Simulation summary

1. Fe2Cs2I5Br [Cm]: PBEsol unit cell volume (20 atoms) 798.9 Å³
2. AlGa3P2Sb2 [P3m1]: PBEsol unit cell volume 193.6 Å³, number of atoms in the cell 8
3. Sn2SrCaO6 [P4/mmm]: PBEsol unit cell volume 132.2 Å³, number of atoms in the cell 10
4. Ti3ZrN2 [Imma]: r2SCAN unit cell volume (24 atoms) 319.4 Å³